Computed values

With DFT-PBEsol, we obtain for ZnAt2 in I-42d an elastic constant C33 of 20.00 GPa, an elastic constant C44 of 11.59 GPa, a Poisson's ratio (Hill average) of 0.237, a longitudinal speed of sound in a polycrystal of 1.668 km/s, a transverse speed of sound in a polycrystal of 0.979 km/s and an elastic Debye temperature of 95.35 K.
With mBEEF, we obtain for ScBiGa2O6 in P-3 (on the lattice of YScGa2O6) a hole mass (harmonic mean over directions) of 1.738 m_e.
With DFT-r2SCAN, we obtain for TiNbAl<sub>2</sub> in P4/mmm, No. 123 a resistivity from phonons at 300 K (in the basal plane) of 18.08 μΩ cm, a resistivity from phonons at 300 K (along c) of 19.14 μΩ cm, an electron-phonon coupling constant λ of 0.505 and an electrons' mean free path at 300 K of 6.802 nm.
Calculations on RaCrF<sub>6</sub> in C2/m, No. 12 with r2SCAN+U yield a magnetisation of 0.20 T.
With r2SCAN and r2SCAN+rVV10, we obtain for KTlBr<sub>4</sub> in Pnna, No. 52 a static dielectric constant of 7.0.
Calculations on Ag<sub>3</sub>In(PO<sub>4</sub>)<sub>2</sub> in C2/m, No. 12 with DFT-r2SCAN yield a calculated band gap of 1.77 eV.
Calculations on KPF<sub>6</sub> in R-3, No. 148 with DFT-r2SCAN yield a highest phonon frequency of 910 cm-1, a highest longitudinal phonon frequency at gamma of 910 cm-1, a mean phonon frequency of 380 cm-1, a Debye temperature of the mean phonon frequency of 729 K, a widest phonon gap of 151 cm-1 and a zero point energy of 70.7 meV/atom.
Calculations on layered perovskite Sr<sub>2</sub>IrO<sub>4</sub> with DFT-r2SCAN yield a plasma frequency of 2.30 eV, a rms Fermi velocity of 2.95 ×10⁵ m/s, a resistivity times mean free path of 30.2 ×10⁻¹⁶ Ω m², a lowest plasma frequency of 0.20 eV, a highest plasma frequency of 2.81 eV and a resistivity times mean free path along best axis of 20.2 ×10⁻¹⁶ Ω m².
With rVV10, we obtain for MgVI<sub>4</sub> in R-3m, No. 166 (+2.4% uniaxial strain parallel to [11-20]) a lowest optical phonon at the zone centre (negative if imaginary) of 18.52 cm⁻¹.
Calculations on C<sub>12</sub>H<sub>9</sub>Cl<sub>2</sub>CuN<sub>3</sub>S in Cc, No. 9 with r2SCAN+rVV10 yield an energy above hull of 274 meV/atom, a cohesive energy of 4.99 eV/atom and a density of 1.96 g/cm³.
Calculations on Ga<sub>4</sub>Sb<sub>3</sub>As in I-42m, No. 121 with r2SCAN+rVV10 yield a vibrational free energy (50 K) of 28 meV/atom, a vibrational free energy (100 K) of 23 meV/atom, a vibrational free energy (200 K) of 1 meV/atom, a vibrational free energy (298 K) of -31 meV/atom, a vibrational free energy (600 K) of -174 meV/atom and a vibrational free energy (1000 K) of -424 meV/atom.
Calculations on Ba<sub>26</sub>YO<sub>26</sub>N in Fm-3m, No. 225 with r2SCAN0 yield a density of 6.05 g/cm³.
Calculations on Ge hopping between interstitial positions in YNiGe<sub>3</sub> in Cmmm, No. 65 (path: the easiest) with r2SCAN on a learned potential's paths yield a migration barrier of 0.43 eV.
Calculations on NaUI4Br2 in C2 with r2SCAN+U yield an electron mass (at 2° from a) of 5.5 m_e, an electron mass (at 2° from the normal to the ab plane) of 29 m_e and an electron mass (along b) of 37 m_e.
With rev-vdW-DF2, we obtain for MgAgSn in P6<sub>3</sub>/mmc, No. 194 a volume of 22.2 Å³ per atom.
Calculations on TlBeGaBr<sub>4</sub> in P2<sub>1</sub>/m, No. 11 with r2SCAN+rVV10 yield an electrons per atom (filled shells, Tl 6s) of 2.0, a band centre from the valence band top (filled shells, Tl 6s) of -3.82 eV, an electrons per atom (filled shells, Tl 6p) of 0.7, an electrons per atom (filled shells, Ga 4s) of 1.9, a band centre from the valence band top (filled shells, Ga 4s) of -2.86 eV and an electrons per atom (filled shells, Ga 4p) of 0.8.
Calculations on Na<sub>2</sub>NiVS<sub>4</sub> in P-1, No. 2 with DFT-r2SCAN yield an energy above hull of 27 meV/atom, a cohesive energy of 3.96 eV/atom and a density of 2.74 g/cm³.
Calculations on Ba<sub>3</sub>B<sub>2</sub>S<sub>6</sub> in C2/m, No. 12 with r2SCAN+rVV10 yield a mean Bader charge (Ba) of 1.51 e, a mean Bader charge (B) of 1.73 e and a mean Bader charge (S) of -1.33 e.
With DFT-PBEsol, we obtain for Tl substituting for In in Hf2Au2In in P42/mnm (1 in 8) a density of states within about 0.4 eV of the Fermi level of 0.545 states/eV per atom.
With r2SCAN+rVV10, we obtain for K<sub>3</sub>Ce<sub>2</sub>PaS<sub>6</sub> in C2/m, No. 12 a mean Bader basin volume (K) of 21.0 Å³, a mean Bader basin volume (Ce) of 21.2 Å³, a mean Bader basin volume (Pa) of 21.3 Å³ and a mean Bader basin volume (S) of 33.7 Å³.
Calculations on F-43m SiC(100) on P-4m2 InGaAs2(100) [zincblende (110)] with r2SCAN+rVV10 with HSE06 band edges yield a valence offset (film less substrate) of -1.35 eV and a conduction offset (film less substrate) of 0.31 eV.
With DFT-r2SCAN, we obtain for Sc6Co2Cu in Immm (remark: metallic, and in good metals electrons carry most of the heat) a bulk over shear modulus of 2.58, a longitudinal sound speed of 5.09 km/s, a transverse sound speed of 2.57 km/s, a mean sound speed of 2.88 km/s, a Debye temperature of 321 K and a minimum lattice thermal conductivity of 0.80 W/(m K).
With DFT-HSE06, we obtain for NbMoNi<sub>4</sub>Si<sub>6</sub> in Pm, No. 6 (remark: doubtful: the cell and its end members may not have kept one structure) an energy of mixing from MoNi2Si3 and NbNi2Si3 in the R3m structure of -5.748 meV/atom.
Calculations on KAsS<sub>2</sub> in P-3m1, No. 164 with DFT-r2SCAN yield an electron effective mass of 0.23 electron masses.
Calculations on a (201)-oriented ZnTe<sub>2</sub> surface in Pa-3, No. 205 with r2SCAN+rVV10 yield a surface energy of 0.38 J/m².
With r2SCAN+rVV10, we obtain for a (10-10)-oriented LiClO<sub>4</sub>·3H<sub>2</sub>O surface in P6<sub>3</sub>mc, No. 186 (terminated by a half layer of Li over 2 H) an outer atoms move out from slab middle (Li) of -1.43 Å.
Calculations on a N antisite on the Ge site in Ba<sub>2</sub>GaGeN in P2<sub>1</sub>/m, No. 11 with r2SCAN+rVV10 with HSE06 band edges (remark: further charges may be stable) yield a transition level above valence band (+1/0) of 0.37 eV and a transition level below conduction band (+1/0) of 0.01 eV.
With DFT-r2SCAN, we obtain for Ba<sub>3</sub>Al<sub>3</sub>Ge<sub>2</sub>SbO<sub>14</sub> in P321, No. 150 a density of 5.006 g/cm³, a mean distance to the nearest neighbour of 1.886 Å, a lattice constant a of 8.567 Å, a lattice constant c of 5.135 Å and a mean distance from the Al site to its 4 nearest neighbours of 1.780 Å.
With HSE06 with spin–orbit coupling, we obtain for electrons in Hf(SO4)2 in Pnma a Seebeck coefficient at 900 K (doping 1e+18 per cm³) of -751 μV/K, a Seebeck coefficient at 900 K (doping 1e+19 per cm³) of -553 μV/K, a Seebeck coefficient at 900 K (doping 1e+20 per cm³) of -354 μV/K and a Seebeck coefficient at 900 K (doping 1e+21 per cm³) of -159 μV/K.
Calculations on the H interstitial in MgTe<sub>2</sub>O<sub>5</sub> in Pbcn, No. 60 with DD-RSH-CAM yield a transition level above valence band (+1/-1) of 2.78 eV and a transition level below conduction band (+1/-1) of 1.47 eV.
With HSE06 with spin–orbit coupling, we obtain for p-type carriers in BaCaMgAs<sub>2</sub> in Cmc2<sub>1</sub>, No. 36 a Seebeck coefficient at 900 K (doping 1e+18 per cm³) of 578 μV/K, a Seebeck coefficient at 900 K (doping 1e+19 per cm³) of 383 μV/K, a Seebeck coefficient at 900 K (doping 1e+20 per cm³) of 203 μV/K and a Seebeck coefficient at 900 K (doping 1e+21 per cm³) of 82 μV/K.
With B1WC, we obtain for Mg<sub>2</sub>Cd<sub>3</sub>Se<sub>3</sub>Te<sub>2</sub> in R3m, No. 160 (-3.6% uniaxial deformation along [0001], cell otherwise fixed) a calculated band gap of 1.32 eV.